Calculated properties

At the PBEsol+DMFT level, the (110) surface of Zr4TiN5 [I4/m] (5.0 Å film) shows a largest lasting moment of a d shell in the paramagnet of 0.103 μB, a largest instantaneous moment of a d shell of 1.430 μB and a mass enhancement of the quasiparticles of 1.036.

At the PBEsol+DMFT level, a cubic Cr1 Mn2 Si1(110) slab [Fm-3m] (film thickness 5.9 Å) shows a largest lasting moment of a d shell in the paramagnet of 1.275 μB, a largest instantaneous moment of a d shell of 2.358 μB and a mass enhancement of the quasiparticles of 2.248.

At the PBEsol+DMFT level, TaMo2AlB8 [P6/mmm] shows a largest lasting moment of a d shell in the paramagnet of 0.125 μB, a largest instantaneous moment of a d shell of 1.737 μB and a mass enhancement of the quasiparticles of 1.080.

At the PBEsol+DMFT level, monoclinic Ni1 Pd4 Se1 [C2/m] shows a largest lasting moment of a d shell in the paramagnet of 0.719 μB and a largest instantaneous moment of a d shell of 1.054 μB.

According to PBEsol+DMFT, orthorhombic Ni1 Si2 V2 [Immm] has a largest lasting moment of a d shell in the paramagnet of 0.200 μB, a largest instantaneous moment of a d shell of 1.900 μB and a mass enhancement of the quasiparticles of 1.298.

At the PBEsol+DMFT level, ScMnRh2 [Fm-3m] shows a largest lasting moment of a d shell in the paramagnet of 3.999 μB and a largest instantaneous moment of a d shell of 4.096 μB.

At the PBEsol+DMFT level, tetragonal P1 Ru2 Si1 Sr1 [I4mm] shows a largest lasting moment of a d shell in the paramagnet of 0.000 μB, a largest instantaneous moment of a d shell of 1.407 μB and a mass enhancement of the quasiparticles of 1.092.

At the PBEsol+DMFT level, MnGeS3 [Cmcm] shows a largest lasting moment of a d shell in the paramagnet of 4.006 μB and a largest instantaneous moment of a d shell of 4.140 μB.

At the PBEsol+DMFT level, a neutral Ta-on-Ti antisite in Ta2TiO6 [P42/mnm] (36-atom cell) shows a largest lasting moment of a d shell in the paramagnet of 0.950 μB and a largest instantaneous moment of a d shell of 1.391 μB.

According to PBEsol+DMFT, Mn2IrCo2PdGa2 [P-4m2] (at 2 GPa) has a largest lasting moment of a d shell in the paramagnet of 3.653 μB and a largest instantaneous moment of a d shell of 3.797 μB.

According to PBEsol+DMFT, tetragonal Au2 Co1 O2 S2 Sr2 [I4/mmm] has a largest lasting moment of a d shell in the paramagnet of 2.799 μB and a largest instantaneous moment of a d shell of 2.860 μB.

According to PBEsol+DMFT, tetragonal Cu1 Rh2 [I4/mmm] has a largest lasting moment of a d shell in the paramagnet of 0.186 μB, a largest instantaneous moment of a d shell of 1.286 μB and a mass enhancement of the quasiparticles of 1.230.